DFT results

compound; space group; theory; result
orthorhombic Ag2InGaO4 (silver indium gallium oxide); No. 51; PET-OMat-S (machine-learned potential); "conventional cell volume 222.9 Å³; number of formula units Z 2"
monoclinic TlCuUS4 (thallium copper uranium sulfide); No. 11; r²SCAN; conventional cell volume (14 atoms) 315.0 Å³
monoclinic Gd7Cu16MnO32 (gadolinium copper manganese oxide); No. 3; r2SCAN+U; "conventional cell volume 614.3 Å³; number of atoms in the cell 56; volume per atom 10.97 Å³"
InGaSb2; P-4m2; PBEsol; "conventional cell volume 252.1 Å³; number of atoms in the cell 8; volume per atom 31.52 Å³"
Pb2Hf2N3F3; Pmmm; SevenNet-l3i5 (machine-learned potential); conventional cell volume (10 atoms) 148.8 Å³
monoclinic HfZrS (hafnium zirconium sulfide); No. 12; r²SCAN; "conventional cell volume 237.7 Å³; number of atoms in the cell 12"
hexagonal PaFe4B (protactinium iron boride); No. 191; r²SCAN; "conventional cell volume (Z = 2) 156.2 Å³; volume per atom 13.02 Å³"
cubic MgYPdGa intermetallic; No. 216; PBEsol; conventional cell volume (Z = 4) 304.1 Å³
tetragonal HfZr4Zn5 intermetallic; No. 123; r²SCAN; "conventional cell volume 182.0 Å³; number of formula units Z 1"
monoclinic Rb3Ce2PaSe6 (rubidium cerium protactinium selenide); No. 12; r2SCAN+rVV10; conventional cell volume (Z = 2) 780.2 Å³
triclinic AgGd3O6 (silver gadolinium oxide); No. 2; r2SCAN+rVV10; "conventional cell volume (Z = 1) 138.8 Å³; volume per atom 13.88 Å³"
tetragonal Ba3In2O5F2; No. 139; r2SCAN+rVV10; conventional cell volume (24 atoms) 395.8 Å³